Computed values

With r2SCAN, we obtain for MoRu2 [P63/mmc] a mean Bader atomic volume of molybdenum of 14.9 Å3 and a mean Bader atomic volume of ruthenium of 14.7 Å3.
With r2SCAN, we obtain for TaCo2B2 [I4/mmm] a mean Bader atomic volume of tantalum of 11.6 Å3, a mean Bader atomic volume of cobalt of 9.7 Å3 and a mean Bader atomic volume of boron of 8.2 Å3.
Calculations on Ba(BrO3)2 [Fdd2] with r2SCAN yield a mean Bader atomic volume of barium of 24.1 Å3, a mean Bader atomic volume of bromine of 16.6 Å3 and a mean Bader atomic volume of oxygen of 17.5 Å3.
Calculations on NaScP2S6 [Fdd2] with r2SCAN yield a mean Bader atomic volume of sodium of 10.2 Å3, a mean Bader atomic volume of scandium of 10.2 Å3, a mean Bader atomic volume of phosphorus of 10.9 Å3 and a mean Bader atomic volume of sulfur of 34.1 Å3.
With r2SCAN, we obtain for Fe4Ir2AlSi [P-4m2] a mean Bader atomic volume of iron of 10.7 Å3, a mean Bader atomic volume of iridium of 20.8 Å3, a mean Bader atomic volume of aluminum of 5.0 Å3 and a mean Bader atomic volume of silicon of 10.5 Å3.
With r2SCAN, we obtain for Cu13Ge3WS16 [P-43n] a mean Bader atomic volume of copper of 13.4 Å3, a mean Bader atomic volume of germanium of 13.2 Å3, a mean Bader atomic volume of tungsten of 13.9 Å3 and a mean Bader atomic volume of sulfur of 22.6 Å3.
Calculations on LaY2HfN4 [P2/m] with r2SCAN yield a mean Bader atomic volume of lanthanum of 17.9 Å3, a mean Bader atomic volume of yttrium of 13.4 Å3, a mean Bader atomic volume of hafnium of 12.0 Å3 and a mean Bader atomic volume of nitrogen of 15.1 Å3.
Calculations on Ca3AgAu6Ge4 [Imm2] with r2SCAN yield a mean Bader atomic volume of calcium of 13.6 Å3, a mean Bader atomic volume of silver of 18.8 Å3, a mean Bader atomic volume of gold of 24.0 Å3 and a mean Bader atomic volume of germanium of 19.2 Å3.
Calculations on Pt2Ag2B [P4/mbm] with r2SCAN yield a mean Bader atomic volume of platinum of 17.8 Å3, a mean Bader atomic volume of silver of 16.8 Å3 and a mean Bader atomic volume of boron of 7.5 Å3.
Calculations on VFeCo4Ga2 [R-3m] with r2SCAN yield a mean Bader atomic volume of vanadium of 9.5 Å3, a mean Bader atomic volume of iron of 10.8 Å3, a mean Bader atomic volume of cobalt of 12.2 Å3 and a mean Bader atomic volume of gallium of 12.0 Å3.
With r2SCAN, we obtain for Ca2Pt4InAl3 [P-4m2] a mean Bader atomic volume of calcium of 13.8 Å3, a mean Bader atomic volume of platinum of 31.6 Å3, a mean Bader atomic volume of indium of 19.0 Å3 and a mean Bader atomic volume of aluminum of 7.6 Å3.
Calculations on Bi3GaSe6 [Cmc21] with r²SCAN+rVV10 yield a mean Bader atomic volume of bismuth of 24.0 Å3, a mean Bader atomic volume of gallium of 15.1 Å3 and a mean Bader atomic volume of selenium of 31.7 Å3.